Simulation summary

| crystal | space group | functional | second-order elastic constant C11 [GPa] | second-order elastic constant C12 [GPa] | second-order elastic constant C13 [GPa] | second-order elastic constant C33 [GPa] | second-order elastic constant C44 [GPa] | second-order elastic constant C66 [GPa] |
|---|---|---|---|---|---|---|---|---|
| tetragonal lead bromide fluoride | P4/nmm | r²SCAN | 78.0 | 39.2 | 32.4 | 32.9 | 19.8 | 29.2 |